Q: What does r²SCAN give for CsRh(SO₄)₂ in P3̄?
A: The electron effective mass mn* (density of states) is 32 m0, the effective density of states in the conduction band at 300 K is 4.5e+21 cm^-3, the splitting between the lowest and second-lowest conduction bands is 0.00 eV, the effective hole mass is 25 m0, the mh* (DOS) is 29 m0 and the effective DOS Nv (T = 300 K) is 3.9e+21 cm^-3.

Q: What does r²SCAN give for intermetallic Y₂Cu₃In in Fmmm?
A: The Drude plasma frequency is 4.29 eV, the vF,rms is 4.48 ×10⁵ m/s, the ρ0λ product is 12.9 ×10⁻¹⁶ Ω m², the minimum plasma energy ħω_p is 4.13 eV, the maximum plasma frequency is 4.51 eV and the product of resistivity and electron mean free path along the most favourable axis is 12.4 ×10⁻¹⁶ Ω m².

Q: What does r²SCAN give for Hg8SeTe7 in P3m1?
A: The E_f is -0.19 eV per atom.

Q: What does r²SCAN give for intermetallic Ca₆CuIn₃ in P2₁/m?
A: The DOS(EF) is 0.39 per eV per atom.

Q: What does PBEsol give for the (112̄0) facet of Hg₂ZnSe₃ (mercury zinc selenide) in P3m1 (4.2 Å film)?
A: The surface ionization potential (IP) is 5.50 eV.

Q: What does r²SCAN with HSE06 band edges give for a Hg antisite on the Cu site (Hg_Cu) in Cu₂HgO₄ (copper mercury oxide) in I4₁/a (in equilibrium with the phases into which the crystal would decompose)?
A: The defect formation energy E^f for a mid-gap Fermi level is 1.25 eV.

Task: estimate the PBEsol result for intermetallic MgHfIrAl in F4̄3m.
Answer: softest optical mode frequency at q = 0 (negative if unstable) 139.2 cm⁻¹, mean electronic dielectric constant ε∞ 18.04, onset of the high-absorption region (α ≥ 10/μm) 1.735 eV, R at 589 nm 47.68 %, index of refraction at 589 nm 4.920 and extinction coefficient at 589 nm 1.602

Task: estimate the r²SCAN result for NaEu(SeO₄)₂ in P1̄.
Answer: net magnetization 0.50 Bohr magnetons per atom

Task: estimate the r²SCAN result for the (211) facet of CsCdBr₂Cl in P4/mmm.
Answer: surface energy 0.19 J/m^2

Q: What does HSE06 give for Ca on Ga's site next to Zr on Ga's site in β-Ga2O3 in C2/m (remark: shallow levels aren't counted)?
A: The highest charge state in which the defect is stable is 1 e and the min. stable charge state is 0 e.

Q: What does PBEsol+SOC give for RbCsSc₂Te₄ (rubidium cesium scandium telluride) in P6̄m2?
A: The electron effective mass m* is 0.61 m0.

Q: What does r²SCAN give for SrDy₂O₄ (strontium dysprosium oxide) in Fd3̄m?
A: The bulk modulus B is 120 GPa.

Q: What does PBEsol give for intermetallic CrMoPd₈ in P4/m (on the lattice of CrMoNi8)?
A: The softest optical mode frequency at q = 0 (negative if unstable) is 191.4 cm⁻¹.

Task: estimate the r²SCAN result for Ta2V4Ga3N3 in C2/c.
Answer: volume 12.4 Å3/atom

Q: What does r²SCAN give for CaAg₂V₄O₁₂ (calcium silver vanadium oxide) in P4/nbm (at 300 K)?
A: The 50% thermal conductivity accumulation frequency is 49 cm⁻¹ and the 90% thermal conductivity accumulation frequency is 256 cm⁻¹.

Task: estimate the r²SCAN+D3(BJ) result for a neutral vacant Mo site (Va_Mo) (site 1 of 2) in La₃MoO₆ (lanthanum molybdenum oxide) in R3̄ (40-atom cell, from the pure elements) (remark: not the ground state; doubtful: it includes the strain energy of another functional's geometry).
Answer: formation energy 0.79 eV

Task: estimate the r²SCAN with spin–orbit coupling result for CuTaO₃ (copper tantalum oxide) in C2/m (remark: The undoped crystal's own electrons and holes change the coefficient by 10 μV/K or more up to 10¹⁸ per cm³ at 900 K, and the second set's often at heavier doping and lower temperature too. Those values hang on the gap, and on giving electrons and holes the same relaxation time. r2SCAN usually makes a gap too narrow. HSE06 gives these bands a gap of 2.84 eV; The holes are so heavy that they may hop rather than move in bands, which the calculation assumes).
Answer: thermopower S (undoped, T = 900 K) -634 μV K⁻¹

Task: estimate the r²SCAN+rVV10 result for Na₂OsBr₆ (sodium osmium bromide) in P2₁/c.
Answer: electron effective mass mn* (density of states) 14 m0, effective density of states in the conduction band at 300 K 1.3e+21 cm^-3, energy offset of the next same-spin conduction band 0.00 eV, effective hole mass 7.4 m0, mh* (DOS) 7.3 m0 and effective DOS Nv (T = 300 K) 4.9e+20 cm^-3

Task: estimate the r²SCAN result for Sr₁₂Co₄MnGa₆IrAs₆O₁₈ in C222.
Answer: volume 15.1 Å3/atom

Task: estimate the r²SCAN+rVV10 with HSE06 band edges result for C at the As position (C_As) in Ca₃AsCl₃ in Pm3̄m (in the growth that favours it most).
Answer: defect formation energy E^f for a mid-gap Fermi level 1.36 eV

Q: What does r²SCAN give for intermetallic LaPd₂Au₄ in I4/mmm?
A: The electron occupation of the 5d subshell per gold atom is 9.7 and the occupied Au 5d band centre relative to EF is -4.73 eV.

Task: estimate the HSE06 result for F on O's site next to Mg on Hf's site in HfZrO4 in Pc (an ordered alloy) (remark: the host may rearrange around F_O–Mg_Hf(+1); shallow levels aren't counted).
Answer: highest charge state in which the defect is stable 1 e

Q: What does r²SCAN give for SrMgAgSi2 in I-4m2?
A: The Si–Si nearest-neighbor distance is 2.36 Å, the dNN(Ag–Si) is 2.69 Å, the dNN(Mg–Si) is 2.69 Å and the dNN(Sr–Si) is 3.31 Å.

Task: estimate the r²SCAN result for an isolated Fe impurity in W₅Si₃ (tungsten silicide) in I4/mcm (remark: it replaces Si).
Answer: enthalpy of dissolution per solute atom at saturation 0.22 eV, volume change ΔV 0.4 Å³ per solute atom and magnetic moment of the solute atom 1.9 Bohr magnetons